First-principles data

Pt2Ta (space group Fd-3m) was studied in r2SCAN, where its conventional cell volume equals 394.1 Å³, its number of formula units Z equals 8 and its volume per atom equals 16.42 Å³.
AlScLu2O6 (space group I4/m) was studied in PBEsol, where its unit cell volume (Z = 2) equals 217.3 Å³ and its volume per atom equals 10.86 Å³.
Within rev-vdW-DF2, rock-salt BaS (space group Fm-3m) is found to have a conventional cell volume (Z = 4) of 259.1 Å³.
ReMoS2Te2 (space group Imm2) was studied in PBEsol, where its conventional cell volume equals 509.2 Å³ and its number of atoms in the cell equals 24.
LiNbF6 (space group C2/m) was studied in PBEsol, where its unit-cell volume (Z = 2) equals 239.5 Å³.
Within PBE+D3(BJ), CdGeS2 (space group I4/mcm) is found to have a unit cell volume (Z = 4) of 400.7 Å³.
Ba4Ge3O10 (space group I4/mmm) was studied in rigid-ion Morse (force field), where its cell volume equals 444.9 Å³ and its number of atoms in the cell equals 34.
Within r2SCAN, ZrRuFeSn (space group P-43m) is found to have a cell volume V of 253.3 Å³ and a number of atoms in the cell of 16.